{"compound": "NaAlB14", "space_group": "Imma", "method": "HSE06", "computed band gap [eV]": 2.28}
{"compound": "ZrAg3", "space_group": "Pm-3m", "method": "RPA@PBEsol", "remark": "doubtful: it includes the strain energy of another functional's geometry", "formation energy [eV/atom]": 0.19}
{"compound": "monoclinic In₅N₃P₂", "space_group": "Cm", "system": "Sn_In (site 3 of 5), on 1 of 15 sublattice sites", "method": "AM05", "remark": "doubtful: it includes the strain energy of another functional's geometry", "substitution energy [eV]": 0.23}
{"compound": "tetragonal MoZnGa₂", "space_group": "I4/mmm", "method": "r²SCAN", "interband ε2 (0.5 eV)": 3.3, "interband ε2 (0.75 eV)": 6.6, "interband ε2 (1 eV)": 8.4, "interband ε2 (1.25 eV)": 9.6, "interband ε2 (1.5 eV)": 10, "interband ε2 (2 eV)": 13}
{"compound": "tetragonal Ba₅Ni₂Bi", "space_group": "I4/mcm", "method": "r²SCAN", "magnetic moment [μB/atom]": 0.00}
{"compound": "orthorhombic ZnPbAsP", "space_group": "I2₁2₁2₁", "method": "r²SCAN", "formation energy [eV/atom]": -0.10}
{"compound": "trigonal Al₂IrO₅", "space_group": "P3̄m1", "method": "r²SCAN", "formation energy [eV/atom]": -2.10}
{"compound": "monoclinic NbOI₂Cl", "space_group": "C2", "method": "HSE06", "computed band gap [eV]": 1.85}
{"compound": "orthorhombic LaAu₂Zn₅", "space_group": "Immm", "method": "r²SCAN", "states at Fermi level with spin-orbit coupling [per eV per atom]": 0.44}
{"compound": "tetragonal LaPdAsO(102) surface", "space_group": "P4/nmm", "system": "PdO termination above As", "method": "r²SCAN", "tensile surface stress averaged over directions [N/m]": 0.8}
{"compound": "orthorhombic Au₂GaAl₆", "space_group": "Immm", "method": "r²SCAN", "formation energy [eV/atom]": -0.33}
{"compound": "monoclinic Sr₂PbHfO₆", "space_group": "P2₁/c", "method": "r²SCAN", "energy above hull [meV/atom]": 6, "cohesive energy [eV/atom]": 5.77, "density [g/cm³]": 7.72, "formation energy with spin-orbit coupling [eV/atom]": -2.761}
{"compound": "La2Pd2Zn", "space_group": "P4/mbm", "method": "r²SCAN", "remark": "elastically unstable", "density [g/cm³]": 7.78}
{"compound": "tetragonal Ni₈As", "space_group": "I4/mmm", "method": "r²SCAN", "formation energy [eV/atom]": -0.04}
{"compound": "La3MgAl8", "space_group": "R3m", "method": "r²SCAN", "reflectance (450 nm) [%]": 65, "reflectance (550 nm) [%]": 67, "reflectance (633 nm) [%]": 67, "reflectance (650 nm) [%]": 67}
{"compound": "orthorhombic Zr₅Zn₃", "space_group": "Cmmm", "method": "r²SCAN", "absorption of a small sphere in water (400 to 700 nm) [μm²/μm³]": 16, "absorption of a small sphere in water (700 to 1350 nm) [μm²/μm³]": 4.2}
{"compound": "rhombohedral Hf₂Ni₃Sn₂", "space_group": "R3m", "method": "r²SCAN", "unscreened plasma energy of free electrons [eV]": 2.46, "lowest plasmon [eV]": 16.68, "sunlight absorbed by an opaque piece [%]": 53, "daylight through a 10 nm film [%]": 25, "width of hyperbolic range [eV]": 0.00, "mean interband ε2 from 800 to 2500 nm": 21}
{"compound": "monoclinic Cu₂Hf₂O₅", "space_group": "P2₁/c", "method": "r²SCAN", "density [g/cm³]": 7.84, "energy above competing phases [meV/atom]": 64, "cohesive energy [eV/atom]": 6.50}
{"compound": "SrLu2O4", "space_group": "Cmcm", "method": "r²SCAN", "hole mass (along c) [m_e]": 0.94, "hole mass (along a) [m_e]": 7.8, "hole mass (along b) [m_e]": 8.2}
{"compound": "tetragonal Sc₅In₂Si", "space_group": "I4/mcm", "method": "r²SCAN", "mean Bader charge (Sc) [e]": 1.31, "mean Bader charge (In) [e]": -2.29, "mean Bader charge (Si) [e]": -1.97}
{"compound": "orthorhombic HfPd₂Cu", "space_group": "Pmmn", "method": "MS-B86bl", "density of states within about 0.4 eV of the Fermi level [states/eV per atom]": 0.402}
{"compound": "hexagonal Mo₃Se₂S₄", "space_group": "P6̄m2", "method": "r2SCAN and r2SCAN+rVV10", "remark": "signs depend on the cell's orientation", "electrons' part of the Pockels coefficient (r22) [pm/V]": -0.13}
{"compound": "monoclinic NiRhBO₅(110) surface", "space_group": "Cc", "system": "O termination above B, O and NiO, from the bulk band edges", "method": "r²SCAN", "surface ionization energy [eV]": 7.03}
{"compound": "trigonal IrPCl₂", "space_group": "P3m1", "method": "r2SCAN+rVV10", "mean Bader basin volume (Ir) [Å³]": 17.2, "mean Bader basin volume (P) [Å³]": 12.1, "mean Bader basin volume (Cl) [Å³]": 25.4}